DFT results

When La4ZnSe2S (P2/m) is calculated with r2SCAN+rVV10, the unit cell volume is 223.4 Å³ and the number of atoms in the cell is 8. When tetragonal Sr-Cu-Ga compound SrCu$_2$Ga$_2$ (P4/nmm, #129) is calculated with r2SCAN meta-GGA, the volume of the unit cell (Z = 2) is 187.7 Å³ and the volume per atom is 18.77 Å³. We ran r2SCAN meta-GGA on PuNi3-type PrNi$_3$ and found that its unit-cell volume (hexagonal axes, 36 atoms) is 539.3 Å³ and its volume per atom is 14.98 Å³. We ran Stillinger-Weber (force field) on rhombohedral cadmium mercury telluride CdHg$_7$Te$_8$ (R3m, #160) and found that its unit cell volume (hexagonal axes) is 1619 Å³, its number of formula units Z is 3 and its volume per atom is 33.74 Å³. We ran r2SCAN+D3(BJ) on InGa3Te2Se2 (P1) and found that its unit cell volume is 229.9 Å³ and its number of atoms in the cell is 8. We ran EAM (force field) on Au (Fm-3m) and found that its unit-cell volume (4 atoms) is 67.92 Å³. When orthorhombic lutetium(III) telluride (Fddd, #70) is calculated with r2SCAN+rVV10, the unit cell volume is 2601 Å³, the number of atoms in the cell is 80 and the volume per atom is 32.51 Å³. We ran r2SCAN meta-GGA on trigonal magnesium scandium tantalum nitride MgScTa$_2$N$_4$ (P-3m1, #164) and found that its unit-cell volume is 84.48 Å³ and its number of formula units Z is 1. We ran DFT-LDA on monoclinic Zn$_4$S$_2$SeTe (Pm, #6) and found that its conventional cell volume is 171.8 Å³ and its number of formula units Z is 1. When SbNO2F6 (Cmmm) is calculated with rev-vdW-DF2 (remark: doubtful: two programs disagree under rev-vdW-DF2), the cell volume V (Z = 2) is 270.0 Å³. We ran HSE06 hybrid DFT on cubic zinc silicide Zn$_2$Si (Fm-3m, #225) and found that its unit cell volume is 205.3 Å³, its number of formula units Z is 4 and its volume per atom is 17.11 Å³. When tetragonal Mg-Rh-Cu compound Mg$_3$RhCu$_2$ (P4/mmm, #123) is calculated with DFT (PBEsol), the unit cell volume (6 atoms) is 89.64 Å³. When orthorhombic In$_4$N$_2$PSb (Amm2, #38) is calculated with WC, the conventional cell volume (Z = 2) is 357.5 Å³. When Bi2O3 (P-421c) is calculated with r2SCAN meta-GGA, the cell volume V (Z = 4) is 346.7 Å³ and the volume per atom is 17.34 Å³. We ran r2SCAN meta-GGA on BaIr2P2 (P4/nmm) and found that its cell volume V is 200.2 Å³ and its number of atoms in the cell is 10. We ran HSE06 hybrid DFT on orthorhombic scandium nickel phosphide Sc$_2$NiP (Amm2, #38) and found that its cell volume V is 133.5 Å³ and its number of atoms in the cell is 8.